Calculations on PbZrO₃ (lead zirconium oxide) (P4mm, #99) with PBE yield a volume of the unit cell of 74.87 Å³ and a number of formula units Z of 1. With PBEsol, we obtain for Sr2MnCdO2Se2 (Cm) a volume of the unit cell of 342.2 Å³, a number of formula units Z of 2 and a volume per atom of 21.38 Å³. With r²SCAN, we obtain for YZr2Co3 (P4/mmm) a volume of the unit cell (Z = 1) of 104.5 Å³ and a volume per atom of 17.42 Å³. Calculations on body-centered cubic Na with PBE yield a volume of the unit cell (2 atoms) of 72.52 Å³.